Computed values

DFT (r2SCAN) run on Cu3GaY2 (#69) finished: bare Drude plasma energy = 4.25 eV, lowest principal unscreened plasma frequency = 3.74 eV, energy of the lowest plasmon mode = 12.98 eV, −ε1/ε2 at 633 nm = 1.4, total solar absorptance of an opaque surface = 30 %, fraction of daylight transmitted by a 10-nm-thick film = 47 %
DFT (r2SCAN) run on TiC on top of AlN(0001) finished: interfacial energy = 1.40 J/m2
DFT (r2SCAN) run on AuPt9Sn2 (#123), biaxial ε∥ = +1%, (001) plane finished: perpendicular strain ε⊥ along the (001) normal = -1.459 %
DFT (r2SCAN) run on LaNiPuS4 (#11) finished: formation energy per atom = -1.74 eV/atom